Simulation summary

Calculations on Lu2Si2O7(010) (C2/m)/GeO2(100) (P42/mnm), coincidence cell 2 with r2SCAN+rVV10 yield a W_sep of 0.491 J/m², a minimum interfacial distance of 2.34 Å and an interface dipole of -0.519 eV. With DFT-PBEsol, we obtain for TaNb3V4Al4 [Pmm2] a compression modulus of 173 GPa. With r2SCAN+rVV10, we obtain for a-(Zr0.53Si0.47)O2 (remark: a learned potential made the glass) a harmonic c_V at 100 K of 0.208 kJ/(kg K), a harmonic c_V at 150 K of 0.322 kJ/(kg K), a harmonic c_V at 200 K of 0.413 kJ/(kg K), a harmonic c_V at 250 K of 0.486 kJ/(kg K), a harmonic c_V at 300 K of 0.542 kJ/(kg K) and a harmonic c_V at 400 K of 0.622 kJ/(kg K). With DFT-r2SCAN, we obtain for SrMg4Ga [Cmcm] a ⟨q_Bader⟩(Sr) of 1.24 e, a ⟨q_Bader⟩(Mg) of 0.51 e and a ⟨q_Bader⟩(Ga) of -3.27 e. Calculations on Pd1 Sn3 Y4 [Pmm2] with DFT-r2SCAN yield an yttrium 4d occupation number per atom of 2.0, a normalized first moment of the occupied Y 4d projected density of states about E_F of -1.80 eV, a palladium 4d occupation number per atom of 9.3, a normalized first moment of the occupied Pd 4d projected density of states about E_F of -3.12 eV, a tin 5s occupation number per atom of 1.3 and a normalized first moment of the occupied Sn 5s projected density of states about E_F of -7.62 eV. Calculations on ordered Ba0.5Sr0.25Ca0.25S [P2/m] (+2.25% uniaxial deformation along [100], cell otherwise fixed) with sX-LDA yield a calculated VBM–CBM gap of 2.58 eV. With r2SCAN+rVV10, we obtain for P21/c MoO2(10-1) on P63mc AlN(11-20) a minimum interfacial distance of 1.75 Å and an interface dipole of 1.60 eV. With HSE06 + SOC, we obtain for hole transport in Cu1 Hf1 S4 Sc1 [Imma] a peak τ-scaled power factor σS²/τ at 300 K under the constraint abs(S) ≥ 100 μV K⁻¹ of 11 ×10¹⁰ W/(m K² s). Calculations on Ba2 Ca1 Nb3 O9 [P-3m1] with MACE-MPA-0 (machine-learned potential) yield a cell volume per atom of 13.9 Å^3/atom. Calculations on ordered Rb0.5Na0.5MgSb [P4mm] with DFT-HSE06 yield a calculated VBM–CBM gap of 1.52 eV. Calculations on V2Fe3Pt4 [C2/m] with DFT-r2SCAN yield a distance between nearest iron atoms of 2.60 Å, a nearest-neighbour V–Fe distance of 2.62 Å and a nearest-neighbour Fe–Pt distance of 2.64 Å. Calculations on Nb2Ni3Si Laves phase with DFT-r2SCAN yield an unscreened Drude ħω_p of 3.19 eV, a lowest bare plasma energy over all polarisations of 2.80 eV, an energy of the lowest-lying plasmon of 20.96 eV, a Q_LSP (−ε′/ε″) at 633 nm of 0.02, a solar absorptivity of the opaque material of 39 % and a luminous transmittance of a 10 nm thick film of 18 %.